{"formula": "NaTiNi2", "sg": "Fm-3m, cubic", "xc": "r2SCAN, for the best-conducting or the mean polarisation", "remark": "above a zero of ε1 at 1.41 eV that is too damped to count", "lowest plasmon energy ħω_p (highest-conductivity or averaged polarization) [eV]": 9.49}
{"formula": "Pa14Ni8Cu42Al", "sg": "P-6, hexagonal", "case": "wavelength: 633, thickness: 10", "xc": "r2SCAN, for the best-conducting or the mean polarisation", "remark": "above a zero of ε1 at 1.03 eV that is too damped to count", "lowest plasmon energy ħω_p (highest-conductivity or averaged polarization) [eV]": 14.97}
{"formula": "NbPb7S2", "sg": "P-6m2", "case": "wavelength: 633, thickness: 10", "xc": "r2SCAN+rVV10, for the best-conducting or the mean polarisation", "lowest plasmon energy ħω_p (highest-conductivity or averaged polarization) [eV]": 9.91}
{"formula": "LiTiPd2", "sg": "P4/mmm", "xc": "r2SCAN, for the best-conducting or the mean polarisation", "remark": "above a zero of ε1 at 1.16 eV that is too damped to count", "lowest plasmon energy ħω_p (highest-conductivity or averaged polarization) [eV]": 9.86}